{"compound": "In4MgSr5", "space_group": "P4/mmm, tetragonal", "method": "r2SCAN", "reflectivity (450 nm) [%]": 60, "reflectivity (550 nm) [%]": 60, "reflectivity (633 nm) [%]": 60, "reflectivity (650 nm) [%]": 61}
{"compound": "Hf2Rh2Sn", "space_group": "P4/mbm, tetragonal", "method": "r2SCAN", "reflectivity (450 nm) [%]": 48, "reflectivity (550 nm) [%]": 48, "reflectivity (633 nm) [%]": 50, "reflectivity (650 nm) [%]": 51}
{"compound": "P4ScZr3", "space_group": "P2/c, monoclinic", "method": "r2SCAN", "reflectivity (450 nm) [%]": 38, "reflectivity (550 nm) [%]": 35, "reflectivity (633 nm) [%]": 34, "reflectivity (650 nm) [%]": 35}
{"compound": "Ca3Ag5Ga6", "space_group": "Immm", "method": "r2SCAN", "reflectivity (450 nm) [%]": 63, "reflectivity (550 nm) [%]": 65, "reflectivity (633 nm) [%]": 68, "reflectivity (650 nm) [%]": 69}
{"compound": "Fe3Rh4Zn", "space_group": "R-3m", "method": "r2SCAN", "reflectivity (450 nm) [%]": 62, "reflectivity (550 nm) [%]": 59, "reflectivity (633 nm) [%]": 58, "reflectivity (650 nm) [%]": 59}
{"compound": "CoMn2V", "space_group": "P4/mmm, tetragonal", "method": "r2SCAN", "reflectivity (450 nm) [%]": 54, "reflectivity (550 nm) [%]": 51, "reflectivity (633 nm) [%]": 49, "reflectivity (650 nm) [%]": 49}
{"compound": "GaLa4Ni3", "space_group": "Pmm2, orthorhombic", "method": "r2SCAN", "reflectivity (450 nm) [%]": 58, "reflectivity (550 nm) [%]": 56, "reflectivity (633 nm) [%]": 56, "reflectivity (650 nm) [%]": 57}
{"compound": "BaGa3Ge", "space_group": "I4mm, tetragonal", "method": "r2SCAN", "reflectivity (450 nm) [%]": 62, "reflectivity (550 nm) [%]": 59, "reflectivity (633 nm) [%]": 58, "reflectivity (650 nm) [%]": 57}